Simulation summary

At the HSE06 fit to orders level, pyrochlore cadmium osmate (transition: Néel) shows a MFA antiferromagnetic ordering temperature T_N by total-energy mapping with the HSE06 hybrid functional of 292 K and a θCW (HSE06, fit to magnetic configurations) of -863 K.